Formula	Symmetry	System	Theory	Remark	Result
trigonal Cs3Hg2CdF9	P-3m1	-	r²SCAN	-	formation energy relative to the convex hull 0.0 meV atom⁻¹; atomization energy per atom 3.17 eV atom⁻¹; crystallographic density Dx 6.37 g/cm³; DFT+SOC formation energy -2.370 eV atom⁻¹
rhombohedral BaCrF6	R-3m	FM	SOGGA	doubtful: it includes the strain energy of another functional's geometry	formation energy per atom -3.0 eV atom⁻¹
monoclinic CaZrP2O8	C2/m	-	RS-DDH	-	computed minimum vertical band gap 7.124 eV
CdZnSe2	P-4m2	(100) surface, ending in CdSe over ZnSe, from the bulk band edges	HSE06	-	surface EA 4.3 eV
tetragonal Hf2RhAu3	P4mm	-0.5% uniaxial deformation along [110]	r²SCAN	-	wavenumber of the lowest-lying optical phonon at the Brillouin zone centre (negative if imaginary) 68.31 cm-1
NiSiSe3	C2/m	-	r²SCAN+rVV10	-	principal component of the electric field gradient at the nickel site -13.2 ×10²¹ V/m²; asymmetry parameter η of the Ni EFG tensor 0.02; magnitude of the Ni quadrupole coupling constant 51.7 MHz; maximum nickel nuclear quadrupole resonance (NQR) frequency 25.8 MHz; principal component of the electric field gradient at the silicon site -0.76 ×10²¹ V/m²; asymmetry parameter η of the Si EFG tensor 0.16
orthorhombic Sc5Pd6Cu	Immm	-	r²SCAN	-	average Bader volume of Sc 10.5 Å3; average Bader volume of Pd 22.8 Å3; average Bader volume of Cu 15.0 Å3
monoclinic InGaTe3	Cc	-	HSE06	-	cell parameter a 7.510 angstrom; b 13.07 angstrom; unit-cell parameter c 7.522 angstrom; crystallographic density Dx 5.445 g/cm³; average distance from each atom to its closest neighbor 2.643 angstrom; angle β between the conventional lattice vectors a and c 110.4 degrees
triclinic K3AlAs2	P-1	-	r²SCAN+rVV10	-	number of electrons in occupied 3p states per K atom 6.0; barycentre of the filled part of the K 3p band referenced to the valence band edge Ev -14.80 eV; number of electrons in occupied 3p states per Al atom 1.9; number of electrons in occupied 4s states per As atom 1.6; barycentre of the filled part of the As 4s band referenced to the valence band edge Ev -9.73 eV; number of electrons in occupied 4p states per As atom 4.4
CaCe(CO3)2F	C2/c	-	r²SCAN+U	-	number of electrons in occupied 5d states per Ce atom 1.0; barycentre of the filled part of the Ce 5d band referenced to the valence band edge Ev -6.19 eV; number of electrons in occupied 4f states per Ce atom 1.2; barycentre of the filled part of the Ce 4f band referenced to the valence band edge Ev -0.23 eV; number of electrons in occupied 2p states per C atom 1.4; barycentre of the filled part of the C 2p band referenced to the valence band edge Ev -8.01 eV
tetragonal NbRu2Pt	P4/mmm	-	r²SCAN	-	near-Fermi-level density of states (DOS, window half-width ≈ 0.2 eV) 0.726 states/eV per atom; average electron speed at the Fermi level 4.846 10⁵ m/s; free-carrier plasma energy averaged over all directions 6.094 eV; ωp (basal plane) 6.348 eV; c-axis Drude plasma frequency 5.551 eV; product of resistivity and electron mean free path, averaged over directions 8.297 10⁻¹⁶ Ω m²
orthorhombic IrNiGe2	Pmc2_1	-	HSE06	doubtful: it includes the strain energy of another functional's geometry	formation energy per atom -0.4 eV atom⁻¹